According to HSE06, Mo$_2$O$_5$ in C2/c has a net moment of 0.00 μB/formula unit.
At the r2SCAN level, AlTi$_3$N$_4$ in Pm-3m shows a net moment of 0.00 μB/formula unit.
At the r2SCAN+U+rVV10 level, CdCl2-type CoCl$_2$ in R-3m (remark: in its own antiferromagnetic order) shows a net moment of 0.00 μB/formula unit.
According to BEEF-vdW, Mn$_2$CoGe in P4/mmm has a net moment of 5.74 μB/formula unit.
At the r2SCAN level, Sr$_3$P$_2$O in R-3c shows a net moment of 0.00 μB/formula unit.
According to r2SCAN, Ca$_3$ZnO in Pm-3m has a net moment of 0.00 μB/formula unit.
According to PBEsol, CoAg7 in Fmmm has a net moment of 0.00 μB/formula unit.
At the r2SCAN level, Ba$_2$TaSbO$_6$ in R3 shows a net moment of 0.00 μB/formula unit.
At the r2SCAN level, Ti$_2$ReZn in Fm-3m shows a net moment of 0.00 μB/formula unit.
At the r2SCAN level, Sr$_2$LaNi$_3$O$_7$ in Pmm2 (remark: another spin order may be lower) shows a net moment of 4.33 μB/formula unit.
At the HSEsol level, NaSb in P21/c shows a net moment of 0.00 μB/formula unit.
At the PBEsol level, Cu$_2$MnSnS$_4$ in Fmm2 shows a net moment of 0.00 μB/formula unit.
According to LDA, Mg$_2$SnGeP$_4$ in I-4 has a net moment of 0.00 μB/formula unit.
According to r2SCAN, Li$_2$Cu$_5$Si$_4$O$_{14}$ in P-1 has a net moment of 0.00 μB/formula unit.
At the PBE level, NaHF$_2$ in I4/m shows a net moment of 0.00 μB/formula unit.
According to r2SCAN, Ag$_3$VO$_4$ in I-42m has a net moment of 0.00 μB/formula unit.
At the r2SCAN level, La$_5$AuGe$_3$ in P-62m shows a net moment of 1.7 μB/formula unit.
According to PBE+U, Rb$_2$V$_5$O$_{13}$ in I4mm (remark: another spin order may be lower) has a net moment of 1.0 μB/formula unit.
According to r2SCAN, ZnCrSnSe$_4$ in Imma has a net moment of 2.97 μB/formula unit.
At the MS-B86bl level, NiCu in Pm-3m shows a net moment of 0.22 μB/formula unit.
At the r2SCAN level, BaSc$_3$InO$_2$ in P4/nmm shows a net moment of 0.00 μB/formula unit.
According to r2SCAN, CsAg$_3$S$_2$ in P-3m1 has a net moment of 0.00 μB/formula unit.
According to rVV10, RuAlCl$_6$ in R-3m (remark: not the ground state) has a net moment of 0.00 μB/formula unit.
At the PBE level, YNiBN in P4/nmm shows a net moment of 0.00 μB/formula unit.